Computed values

Calculations on holes in orthorhombic BaLaAlO4 (P2_12_12_1, orthorhombic) with HSE06+SOC yield a thermoelectric power at 600 K and a carrier density of 1e+18 cm⁻³ of 802 μV K⁻¹, a thermoelectric power at 600 K and a carrier density of 1e+19 cm⁻³ of 604 μV K⁻¹, a thermoelectric power at 600 K and a carrier density of 1e+20 cm⁻³ of 406 μV K⁻¹ and a thermoelectric power at 600 K and a carrier density of 1e+21 cm⁻³ of 208 μV K⁻¹.
With r²SCAN+SOC, we obtain for holes in SrCuSbTe3 (P21/m) (remark: The undoped crystal's own electrons and holes change the coefficient by 10 μV/K or more up to 10¹⁹ per cm³ at 600 K and up to 10²⁰ at 900 K, and the second set's often at heavier doping and lower temperature too. Those values, of which some even have their sign reversed, hang on the gap, and on giving electrons and holes the same relaxation time. r2SCAN usually makes a gap too narrow. HSE06 gives these bands a gap of 0.89 eV) a thermoelectric power at 600 K and a carrier density of 1e+18 cm⁻³ of 14 μV K⁻¹, a thermoelectric power at 600 K and a carrier density of 1e+19 cm⁻³ of 400 μV K⁻¹, a thermoelectric power at 600 K and a carrier density of 1e+20 cm⁻³ of 236 μV K⁻¹ and a thermoelectric power at 600 K and a carrier density of 1e+21 cm⁻³ of 19 μV K⁻¹.
Calculations on holes in monoclinic CaMg3Si4O12 (C2, monoclinic) with r²SCAN+SOC yield a thermoelectric power at 600 K and a carrier density of 1e+18 cm⁻³ of 812 μV K⁻¹, a thermoelectric power at 600 K and a carrier density of 1e+19 cm⁻³ of 614 μV K⁻¹, a thermoelectric power at 600 K and a carrier density of 1e+20 cm⁻³ of 416 μV K⁻¹ and a thermoelectric power at 600 K and a carrier density of 1e+21 cm⁻³ of 218 μV K⁻¹.
Calculations on conduction-band electrons in defect chalcopyrite HgAl2S4 with HSE06+SOC yield a thermoelectric power at 600 K and a carrier density of 1e+18 cm⁻³ of -421 μV K⁻¹, a thermoelectric power at 600 K and a carrier density of 1e+19 cm⁻³ of -230 μV K⁻¹ and a thermoelectric power at 600 K and a carrier density of 1e+20 cm⁻³ of -81 μV K⁻¹.
Calculations on holes in triclinic (UO2)2(C2O4)(OH)2·2H2O (P-1, triclinic) with r²SCAN+SOC yield a thermoelectric power at 600 K and a carrier density of 1e+18 cm⁻³ of 749 μV K⁻¹, a thermoelectric power at 600 K and a carrier density of 1e+19 cm⁻³ of 551 μV K⁻¹, a thermoelectric power at 600 K and a carrier density of 1e+20 cm⁻³ of 352 μV K⁻¹ and a thermoelectric power at 600 K and a carrier density of 1e+21 cm⁻³ of 151 μV K⁻¹.
Calculations on holes in rhombohedral Sr4PtO6 (R-3c, rhombohedral) with r²SCAN+SOC (remark: The holes are so heavy that they may hop rather than move in bands, which the calculation assumes) yield a thermoelectric power at 600 K and a carrier density of 1e+18 cm⁻³ of 792 μV K⁻¹, a thermoelectric power at 600 K and a carrier density of 1e+19 cm⁻³ of 594 μV K⁻¹, a thermoelectric power at 600 K and a carrier density of 1e+20 cm⁻³ of 395 μV K⁻¹ and a thermoelectric power at 600 K and a carrier density of 1e+21 cm⁻³ of 193 μV K⁻¹.
Calculations on holes in CaAl2Si2-type BaCd2As2 (P-3m1, trigonal) with HSE06+SOC yield a thermoelectric power at 600 K and a carrier density of 1e+18 cm⁻³ of 515 μV K⁻¹, a thermoelectric power at 600 K and a carrier density of 1e+19 cm⁻³ of 324 μV K⁻¹, a thermoelectric power at 600 K and a carrier density of 1e+20 cm⁻³ of 160 μV K⁻¹ and a thermoelectric power at 600 K and a carrier density of 1e+21 cm⁻³ of 68 μV K⁻¹.
Calculations on holes in Mg3MoN4 (Pmn21) with r²SCAN+SOC yield a thermoelectric power at 600 K and a carrier density of 1e+18 cm⁻³ of 804 μV K⁻¹, a thermoelectric power at 600 K and a carrier density of 1e+19 cm⁻³ of 606 μV K⁻¹, a thermoelectric power at 600 K and a carrier density of 1e+20 cm⁻³ of 409 μV K⁻¹ and a thermoelectric power at 600 K and a carrier density of 1e+21 cm⁻³ of 219 μV K⁻¹.
Calculations on electrons in CaAu2SnSe4 (I222) with HSE06+SOC yield a thermoelectric power at 600 K and a carrier density of 1e+18 cm⁻³ of -503 μV K⁻¹, a thermoelectric power at 600 K and a carrier density of 1e+19 cm⁻³ of -308 μV K⁻¹, a thermoelectric power at 600 K and a carrier density of 1e+20 cm⁻³ of -145 μV K⁻¹ and a thermoelectric power at 600 K and a carrier density of 1e+21 cm⁻³ of -74 μV K⁻¹.
Calculations on holes in triclinic Ba(AsF6)F (P-1, triclinic) with HSE06+SOC yield a thermoelectric power at 600 K and a carrier density of 1e+18 cm⁻³ of 735 μV K⁻¹, a thermoelectric power at 600 K and a carrier density of 1e+19 cm⁻³ of 536 μV K⁻¹, a thermoelectric power at 600 K and a carrier density of 1e+20 cm⁻³ of 336 μV K⁻¹ and a thermoelectric power at 600 K and a carrier density of 1e+21 cm⁻³ of 124 μV K⁻¹.
Calculations on holes in monoclinic AuAsO3 (C2/m, monoclinic) with HSE06+SOC yield a thermoelectric power at 600 K and a carrier density of 1e+18 cm⁻³ of -43 μV K⁻¹, a thermoelectric power at 600 K and a carrier density of 1e+19 cm⁻³ of 300 μV K⁻¹, a thermoelectric power at 600 K and a carrier density of 1e+20 cm⁻³ of 188 μV K⁻¹ and a thermoelectric power at 600 K and a carrier density of 1e+21 cm⁻³ of 58 μV K⁻¹.
Calculations on electrons in MgCdTe2 (Pmc21) with r²SCAN+SOC yield a thermoelectric power at 600 K and a carrier density of 1e+18 cm⁻³ of -354 μV K⁻¹, a thermoelectric power at 600 K and a carrier density of 1e+19 cm⁻³ of -171 μV K⁻¹ and a thermoelectric power at 600 K and a carrier density of 1e+20 cm⁻³ of -63 μV K⁻¹.
Calculations on conduction-band electrons in monoclinic BaBOF3 (P2_1/c, monoclinic) with HSE06+SOC yield a thermoelectric power at 600 K and a carrier density of 1e+18 cm⁻³ of -504 μV K⁻¹, a thermoelectric power at 600 K and a carrier density of 1e+19 cm⁻³ of -308 μV K⁻¹, a thermoelectric power at 600 K and a carrier density of 1e+20 cm⁻³ of -138 μV K⁻¹ and a thermoelectric power at 600 K and a carrier density of 1e+21 cm⁻³ of -68 μV K⁻¹.
Calculations on holes in alpha-Si3N4 (P31c) with HSE06+SOC yield a thermoelectric power at 600 K and a carrier density of 1e+18 cm⁻³ of 700 μV K⁻¹, a thermoelectric power at 600 K and a carrier density of 1e+19 cm⁻³ of 502 μV K⁻¹, a thermoelectric power at 600 K and a carrier density of 1e+20 cm⁻³ of 302 μV K⁻¹ and a thermoelectric power at 600 K and a carrier density of 1e+21 cm⁻³ of 90 μV K⁻¹.
Calculations on holes in AsTeS2 (P1) with r²SCAN+SOC (remark: The undoped crystal's own electrons and holes change the coefficient by 10 μV/K or more up to 10¹⁸ per cm³ at 900 K, and the second set's often at heavier doping and lower temperature too. Those values hang on the gap, and on giving electrons and holes the same relaxation time. r2SCAN usually makes a gap too narrow. HSE06 gives these bands a gap of 1.45 eV) yield a thermoelectric power at 600 K and a carrier density of 1e+18 cm⁻³ of 667 μV K⁻¹, a thermoelectric power at 600 K and a carrier density of 1e+19 cm⁻³ of 469 μV K⁻¹, a thermoelectric power at 600 K and a carrier density of 1e+20 cm⁻³ of 274 μV K⁻¹ and a thermoelectric power at 600 K and a carrier density of 1e+21 cm⁻³ of 90 μV K⁻¹.
With HSE06+SOC, we obtain for conduction-band electrons in monoclinic C4H6N11NaO2 (C2/c, monoclinic) a thermoelectric power at 600 K and a carrier density of 1e+18 cm⁻³ of -749 μV K⁻¹, a thermoelectric power at 600 K and a carrier density of 1e+19 cm⁻³ of -550 μV K⁻¹, a thermoelectric power at 600 K and a carrier density of 1e+20 cm⁻³ of -352 μV K⁻¹ and a thermoelectric power at 600 K and a carrier density of 1e+21 cm⁻³ of -152 μV K⁻¹.